First-principles data

At the r2SCAN level, MoBe2 (Fd-3m) shows a total spin moment of 0.00 μB/formula unit. According to r2SCAN, ZnCN₂ (I-42d) has a total spin moment of 0.00 μB/formula unit.